DFT results

| Compound | Symmetry | Method | Unit cell volume (8 atoms) [Å³] |
|---|---|---|---|
| ordered Sn0.25Si0.75 | Pmmn | r2SCAN+rVV10 | 185.7 |